Simulation summary

| Crystal | Space group | Method | Wire-grid extinction ratio at 193 nm [dB] | Wire-grid transmittance at 193 nm [%] |
|---|---|---|---|---|
| RbBa₄Zr₄N₈F | I4/mmm | Meep, on r2SCAN with the gap of HSE06 | 43.8 | 27 |
| GSO (Gd₂SiO₅) | - | Meep, on r2SCAN with the gap of HSE06 | 0.3 | 95 |